Computed values

r2SCAN predicts that trigonal Ni3MnY2 (space group P-3m1, trigonal) has a unit cell volume (18 atoms) of 288.9 Å³.